IrSb2 (P21/c), Sn on Sb's site, site 4e at 0.35 0.13 0.62 by r2SCAN with HSE06 band edges => (0/-) defect level above the top of the valence band 0.01 eV, (0/-) defect level below the bottom of the conduction band 0.76 eV
MgGa₂V₃O₈ (C2/m) by r2SCAN+U => average QTAIM atomic volume of Mg 4.4 Å^3, average QTAIM atomic volume of Ga 8.8 Å^3, average QTAIM atomic volume of V 8.2 Å^3, average QTAIM atomic volume of O 12.4 Å^3
Fe₃AgAl₂B₃ (Cmcm) by PBEsol => B0 177 GPa
Ag₄Zn₂Al₅ (C2/m) by r2SCAN => color coordinate L* 87, redness (a*) 0.00, CIE b* -3, CIELAB chroma C* 3
PdPtAgZn (P4mm) by r2SCAN => E_f -0.4 eV/atom
La₃SnSi (Cmmm) by r2SCAN => volume 31 Å^3/atom
NdRhGe₂ (Cmcm) by r2SCAN => optical absorption per unit volume of a small spherical particle in water between 400 and 700 nm 19 μm²/μm³, optical absorption per unit volume of a small spherical particle in water between 700 and 1350 nm 7.4 μm²/μm³
Ta₄Mo (I4/m) by PET-OMAD-S (machine-learned potential) => lowest optical phonon frequency at Γ (imaginary shown as negative) 103.2 cm^-1